When HfTaVC2 [R3m] is calculated with r²SCAN, the unit cell volume (hexagonal axes, 15 atoms) is 187.3 Å³.

When In6AlP2As5 [Cm] is calculated with PET-OMat-S (machine-learned potential), the cell volume (Z = 2) is 777.1 Å³ and the volume per atom is 27.75 Å³.

When ZrO2 [P42/nmc] is calculated with BLYP, the cell volume V (Z = 2) is 72.31 Å³ and the volume per atom is 12.05 Å³.

We ran r²SCAN on YAlO3 [Imma] and found that its conventional cell volume is 202.2 Å³, its number of atoms in the cell is 20 and its volume per atom is 10.11 Å³.